PET-OMat-S (machine-learned potential) gives orthorhombic magnesium silicon nitride a volume of the conventional unit cell (16 atoms) of 173.7 Å³.

r2SCAN+rVV10 predicts that Sn5Si3 (Cm) has a cell volume V (16 atoms) of 460.1 Å³.

PBE+rVV10L gives Ni3N (nickel nitride) (P6_322) a unit cell volume of 78.56 Å³ and a number of formula units Z of 2.

SevenNet-l3i5 (machine-learned potential) gives AgLiAsCl6 (C2) a volume of the unit cell (Z = 2) of 529.8 Å³ and a volume per atom of 29.43 Å³.

PET-OMat-S (machine-learned potential) predicts that rhombohedral YOF (R-3m) has a volume of the conventional unit cell (hexagonal axes, 18 atoms) of 240.7 Å³.

MACE-MPA-0 (machine-learned potential) gives PdLaGe2 (Cmcm) a unit cell volume (16 atoms) of 344.4 Å³.

PBEsol predicts that PbSrSO6 (P312) has a cell volume (9 atoms) of 120.3 Å³.

SevenNet-0 (machine-learned potential) predicts that TiWO4 (Pnc2) has a volume of the conventional unit cell (Z = 2) of 138.0 Å³.

r²SCAN gives Bi2BaKO6 (Fm-3m) a cell volume of 623.2 Å³ and a number of atoms in the cell of 40.

PET-OMat-S (machine-learned potential) predicts that MoAlN2 (P-3m1) has a unit cell volume (4 atoms) of 37.25 Å³ and a volume per atom of 9.312 Å³.

PBEsol predicts that RhThAs (F-43m) has a unit-cell volume of 267.2 Å³ and a number of atoms in the cell of 12.

HISS predicts that Lu2ScSn3O6 (C2/m) has a unit cell volume of 380.8 Å³ and a number of formula units Z of 2.